Calculations on IrPtP (P2<sub>1</sub>/c) with r²SCAN yield a states at the Fermi level of 0.27 per eV per atom.

Calculations on CaCrP<sub>2</sub>O<sub>7</sub> (P-1) with r²SCAN+U yield a calculated least direct gap of 2.66 eV.

With r²SCAN+rVV10, we obtain for Bi2O2(TeO3) (Aem2) a mean Bader charge (Bi) of 1.99 e, a mean Bader charge (Te) of 2.26 e and a mean Bader charge (O) of -1.25 e.

With r²SCAN+rVV10, we obtain for C<sub>6</sub>H<sub>28</sub>As<sub>4</sub>N<sub>2</sub>O<sub>20</sub>Zn<sub>4</sub> (P-1) an energy above hull of 102 meV/atom, a cohesive energy of 3.98 eV/atom and a density of 3.00 g/cm³.

With revM06, we obtain for In4Al2NAs5 (P3m1) a calculated smallest direct gap of 1.270 eV.

Calculations on C14 GdRu<sub>2</sub> with r²SCAN yield a volume of 17.9 Å³ per atom.

With r²SCAN, we obtain for BaCoNiAs2 (I-4m2) an electrons per atom (filled shells, Ba 5p) of 6.0, a band centre from the Fermi level (filled shells, Ba 5p) of -13.96 eV, an electrons per atom (filled shells, Co 3d) of 7.8, a band centre from the Fermi level (filled shells, Co 3d) of -2.56 eV, an electrons per atom (filled shells, Ni 3d) of 8.9 and a band centre from the Fermi level (filled shells, Ni 3d) of -2.20 eV.

Calculations on BaRhSi<sub>3</sub> (I4mm) with r²SCAN yield a formation energy of -0.54 eV per atom.